Simulation summary

Formula  Symmetry  System  Functional  Remark  Result
Sc2TaZn6  P6/mmm, hexagonal  -  rVV10  doubtful: it includes the strain energy of another functional's geometry  formation energy per atom -0.21 eV atom⁻¹
Sr3Ca3Ga4P8  C2, monoclinic  -  DFT-r2SCAN  -  hole eff. mass (directional harmonic avg.) 0.350 m₀; E_mix (ref. Sr3Ga2P4 and Ca3Ga2P4, both C2/c) 8.074 meV per atom
Ba2InPuO6  I4/m, tetragonal  -  r2SCAN+U  -  hull distance 0.0 meV per atom; crystallographic density Dx 7.78 g cm⁻³
SnSiGe2  P3m1  +4.5% uniaxial strain along [1-100], other dimensions held  DFT-PBEsol  doubtful: differences from other cells or methods may come from unequal k-meshes, smearings or other settings  lowest ω_opt(Γ) (< 0 if imaginary) 32.87 cm⁻¹
BiPdSe  P213, cubic  -  r2SCAN+rVV10, from the Fermi surface  -  direction-averaged plasma frequency 2.90 eV
Cd2Sn2As3Sb  C2, monoclinic  -  TASK  doubtful: the gap is so narrow that the bands may be inverted  effective mass of electrons 0.02 m₀
CsYTeSe  R3m, rhombohedral  fixed CsAcTeSe cell  DFT-PBEsol  -  static εr 19.1
YScAl4  F-43m, cubic  -  DFT-r2SCAN  -  imaginary dielectric function ε2 (interband only) at 3 eV 16; imaginary dielectric function ε2 (interband only) at 5 eV 8.8
ullmannite-type IrSbSe  P213  (100) surface  DFT-r2SCAN  -  surface ionization potential (IP) 5.08 eV
P4/nmm BiOCl (001)/R-3m CdCl2 (0001) junction  -  -  r2SCAN+rVV10  -  work of separation 0.182 J m-2; minimum interfacial distance 3.40 Å; interface dipole 0.0295 eV
CaNi2Pt3  P6/mmm, hexagonal  -  DFT-r2SCAN  -  first-neighbor distance r(Ni–Pt) 2.53 Å; first-neighbor distance r(Ca–Ni) 3.07 Å
double perovskite tricalcium tungstate  -  -  DFT-r2SCAN  -  rms displacement of Ca along the a axis at 298 K 0.086 Å; u_rms(Ca) along b at 298 K 0.079 Å; √⟨u_c²⟩ of Ca at 298 K 0.093 Å; rms displacement of W along the a axis at 298 K 0.060 Å; u_rms(W) along b at 298 K 0.058 Å; √⟨u_c²⟩ of W at 298 K 0.061 Å